Within r2SCAN, TcO2F (space group Imma, orthorhombic) is found to have a λ_dip (reflectance) of 430 nm and a R_min at the reflectivity dip of 11 %.
Within r2SCAN, Nb3Ir (space group Pm-3n) is found to have a bulk modulus of 236 GPa.
Within r2SCAN, Tb2Ir5P2 (space group P4/mmm, tetragonal) is found to have a bulk modulus of 203 GPa.
Sc2GeS (space group R-3m, rhombohedral) was studied in r2SCAN, where its abs. cross section per particle volume (small sphere in water, 400–700 nm) equals 17 μm²/μm³ and its abs. cross section per particle volume (small sphere in water, 700–1350 nm) equals 6.4 μm²/μm³.
KBaPb4 (space group F-43m) was studied in r2SCAN, where its reflectance at 450 nm equals 49 %, its reflectance at 550 nm equals 67 %, its reflectance at 633 nm equals 78 % and its reflectance at 650 nm equals 80 %.
Sc2Ge5 (space group Pmmn, orthorhombic) was studied in r2SCAN, where its elastic tensor component C11 equals 180 GPa, its elastic tensor component C12 equals 62.6 GPa, its elastic tensor component C13 equals 43.6 GPa, its elastic tensor component C22 equals 155 GPa, its elastic tensor component C23 equals 55.8 GPa and its elastic tensor component C33 equals 125 GPa.
The (112) surface of AgCuI2 (space group I-42d) was studied in r2SCAN+rVV10, where its surface energy equals 0.2 J/m^2.
CuIn5Te8 (space group P-42m, tetragonal) (absolute temperature 600 K) was studied in r2SCAN+rVV10, where its lattice thermal conductivity κ_L equals 1.1 W m-1 K-1, its κ_lat without phonon-isotope scattering equals 1.1 W m-1 K-1, its κ_lat (grain size 100 nm) equals 0.83 W m-1 K-1, its lattice contribution to the thermal diffusivity equals 0.92 mm²/s, its C_V per unit volume equals 1.20 MJ/(m³ K) and its heat-capacity-weighted anharmonic linewidth (% of frequency) equals 5.0.
Within r2SCAN+U, Ag2NiPdO4 (space group P2/m, monoclinic) is found to have an average phonon frequency of 328 1/cm, a Debye temperature from the first moment of the phonon density of states of 629 K, a maximum phonon gap of 0 1/cm, an E_ZPE of 61.0 meV atom⁻¹ and a specific heat at constant volume at 298 K of 0.353 kJ/(kg K).
RbScO2 (space group P6_3/mmc, hexagonal) was studied in HSE06, where its theoretical band gap equals 5.1 eV.
Ca2Ag5Zn12 (space group R-3m, rhombohedral) was studied in r2SCAN, where its bandwidth of hyperbolic dispersion equals 0.00 eV and its average interband dielectric loss factor ε″ over the 800–2500 nm band equals 69.
Within r2SCAN+rVV10 with HSE06 band edges, Ce on In's site in InAlSb2 (space group I-42d) is found to have an unpaired-spin count for q = 0 of 1.